Computed values

## orthorhombic Ag1 Cd2 Pt1 (space group Pmmm)
PBEsol results
unit-cell volume (4 atoms): 69.24 Å³

## hexagonal Au3 Co2 Hf3 (space group P-62m)
PBEsol results
unit-cell volume (8 atoms): 131.7 Å³

## tetragonal Au2 Si2 Sr1 (space group I4/mmm)
r2SCAN+SOC results
unit-cell volume (Z = 2): 197.2 Å³

## tetragonal Mg1 Pd6 Ta1 (space group P4/mmm)
r2SCAN results
unit-cell volume (Z = 1): 121.5 Å³

## orthorhombic Mo1 O6 W1 (space group Amm2)
PET-OMAD-S (machine-learned potential) results
unit-cell volume (16 atoms): 224.1 Å³
volume per atom: 14.01 Å³

## cubic Co4 In1 Zr1 (space group F-43m)
r2SCAN results
unit-cell volume (24 atoms): 335.5 Å³

## triclinic Au2 Br8 Sn1 (space group P-1)
rev-vdW-DF2 results
unit-cell volume (Z = 1): 327.7 Å³
volume per atom: 29.79 Å³

## tetragonal La3 O2 Sn1 (space group I4/mmm)
MACE-MPA-0 (machine-learned potential) results
unit-cell volume (Z = 2): 283.4 Å³

## hexagonal Al1 Co2 Ni1 (space group P-6m2)
EAM (force field) results
remark: doubtful: it relaxed to a cell whose proportions differ from the given one's by over 8%
unit-cell volume: 48.64 Å³
number of formula units Z: 1

## tetragonal Ge2 Mn1 Pt7 (space group I4/mmm)
r2SCAN results
unit-cell volume: 319.4 Å³
number of formula units Z: 2

## MnRhBe2 (space group Fm-3m)
PBE results
unit-cell volume (Z = 4): 168.3 Å³

## cubic Al1 Eu2 O6 U1 (space group Fm-3m)
r2SCAN results
unit-cell volume (40 atoms): 525.2 Å³
volume per atom: 13.13 Å³

## orthorhombic Ag2 Ba1 Se4 Si1 (space group I222)
LDA results
unit-cell volume (16 atoms): 390.4 Å³
volume per atom: 24.40 Å³

## hexagonal Co2 In3 Zr3 (space group P-62m)
r2SCAN results
unit-cell volume (8 atoms): 152.6 Å³

## orthorhombic Br2 Rb2 Sb11 Se4 V40 (space group Imm2)
r2SCAN+rVV10 results
unit-cell volume: 2006 Å³
number of formula units Z: 2
volume per atom: 17.00 Å³

## LuBiSeS2 (space group R3m)
optB86b-vdW results
unit-cell volume (hexagonal axes, 15 atoms): 383.1 Å³

## MgPb2SnTe4 (space group P2/m)
r2SCAN results
unit-cell volume (Z = 1): 257.1 Å³

## monoclinic Co2 Ir1 Ni3 W2 (space group Pm)
HSE06 results
remark: doubtful: the cells may be in different spin or electronic states, so their differences needn't come from the stated change
unit-cell volume (8 atoms): 95.26 Å³
volume per atom: 11.91 Å³

## V2CrH6 (space group Immm)
r2SCAN results
unit-cell volume: 119.2 Å³
number of atoms in the cell: 18

## trigonal Co1 Ge2 Mn1 Ni2 (space group P-3m1)
r2SCAN results
unit-cell volume (6 atoms): 73.08 Å³

## orthorhombic S2 Sc4 Ta1 (space group Cmcm)
OFR2 results
unit-cell volume (Z = 4): 557.9 Å³

## rhombohedral Hf2 N1 Sn1 (space group R3m)
PBEsol results
unit-cell volume (hexagonal axes): 195.6 Å³
number of atoms in the cell: 12

## TlSnSe3 (space group P-31m)
PBEsol+D3(BJ) results
unit-cell volume: 260.7 Å³
number of atoms in the cell: 10

## Zr2V3Ir (space group R-3m)
r2SCAN+SOC results
unit-cell volume (hexagonal axes): 296.9 Å³
number of atoms in the cell: 18

## orthorhombic Au1 Pd2 Pt1 Zn1 (space group Cmcm)
PBEsol results
unit-cell volume: 294.8 Å³
number of atoms in the cell: 20
volume per atom: 14.74 Å³

## ZrSiO4 (space group I41/amd)
r2SCAN results
unit-cell volume: 262.8 Å³
number of formula units Z: 4

## monoclinic As1 Sb2 Se2 (space group C2/m)
r2SCAN+rVV10 results
unit-cell volume (20 atoms): 532.0 Å³
volume per atom: 26.60 Å³

## CoNi (space group Pmma)
r2SCAN results
unit-cell volume (4 atoms): 42.52 Å³
volume per atom: 10.63 Å³

## orthorhombic Cu2 In1 Sr2 (space group Immm)
PBEsol results
unit-cell volume (10 atoms): 245.5 Å³

## rhombohedral Mn6 O12 Sb1 (space group R-3)
r2SCAN+U results
unit-cell volume (hexagonal axes): 1199 Å³
number of atoms in the cell: 114

## CoAl15Sb12As4 (space group R3m)
r2SCAN+rVV10 results
unit-cell volume (hexagonal axes, 96 atoms): 2614 Å³

## monoclinic C1 Ti1 V1 (space group Cm)
LAK results
unit-cell volume (18 atoms): 219.4 Å³